{"compound": "MgCd3Zn2Se6", "space_group": "P3m1", "system": "(11-20) in-plane biaxial strain of +2.4%", "method": "PBEsol", "E_strained − E_unstrained [meV atom⁻¹]": 7.766, "average in-plane stress (tensile positive) [GPa]": 2.026}
{"compound": "Li3YSc2S3Te3", "space_group": "P31m", "system": "+1.6% (10-10) biaxial strain, out-of-plane dimension fixed", "method": "r²SCAN", "E_strained − E_unstrained [meV atom⁻¹]": 3.892, "average in-plane stress (tensile positive) [GPa]": 1.520}
{"compound": "alpha-SrSiO3", "system": "+3.6% (001) biaxial strain, out-of-plane dimension fixed", "method": "r²SCAN", "remark": "doubtful: two programs disagree under PBEsol", "E_strained − E_unstrained [meV atom⁻¹]": 17.75}
{"compound": "RbTaF3", "space_group": "Pm-3m", "system": "(001) in-plane biaxial strain of -2.25%", "method": "r²SCAN+SOC", "remark": "doubtful", "E_strained − E_unstrained [meV atom⁻¹]": 7.468}
{"compound": "4H-SnS2", "space_group": "P63mc", "system": "+4.5% biaxial strain in the (0001) plane, other dimensions held", "method": "rev-vdW-DF2", "E_strained − E_unstrained [meV atom⁻¹]": 38.69, "average in-plane stress (tensile positive) [GPa]": 5.557}
{"compound": "InAlAsSb", "space_group": "Pmm2", "system": "uniaxial [010] strain of +2.4%", "method": "r²SCAN", "E_strained − E_unstrained [meV atom⁻¹]": 4.061, "uniaxial stress (+ tensile, − compressive) [GPa]": 1.873}
{"compound": "ordered Mg0.5Zn0.5O", "space_group": "P4/mmm", "system": "uniaxial [110] strain of -0.5%", "method": "r²SCAN", "E_strained − E_unstrained [meV atom⁻¹]": 0.163, "uniaxial stress (+ tensile, − compressive) [GPa]": -1.042}
{"compound": "LaYCo", "space_group": "Immm", "system": "+1.6% uniaxial strain along [100], other dimensions held", "method": "PET-OMat-S (machine-learned potential)", "E_strained − E_unstrained [meV atom⁻¹]": 1.689, "uniaxial stress (+ tensile, − compressive) [GPa]": 1.254}
{"compound": "Y2Cu2In", "space_group": "P4/mbm", "system": "uniaxial [110] strain of +2.4%", "method": "HSE06", "remark": "doubtful", "E_strained − E_unstrained [meV atom⁻¹]": 2.476}
{"compound": "Bi2Te2O7", "space_group": "C2/m", "system": "uniaxial [100] strain of -2%", "method": "r²SCAN", "E_strained − E_unstrained [meV atom⁻¹]": 1.987, "uniaxial stress (+ tensile, − compressive) [GPa]": -1.807}
{"compound": "stannite Cu2CdGeSe4", "space_group": "I-42m", "system": "-3.6% (001) biaxial strain, out-of-plane dimension fixed", "method": "PET-OMAD-S (machine-learned potential)", "E_strained − E_unstrained [meV atom⁻¹]": 28.32, "average in-plane stress (tensile positive) [GPa]": -6.080}
{"compound": "Fe5Si", "space_group": "P-3m1", "system": "(0001) in-plane biaxial strain of +0.5%", "method": "r²SCAN+rVV10", "remark": "doubtful", "E_strained − E_unstrained [meV atom⁻¹]": 0.641, "average in-plane stress (tensile positive) [GPa]": 1.895}